Simulation summary

1. Mg-La-Ag compound Mg4LaAg (P4/mmm): DFT-r2SCAN unit cell volume (Z = 1) 141.4 Å³, volume per atom 23.56 Å³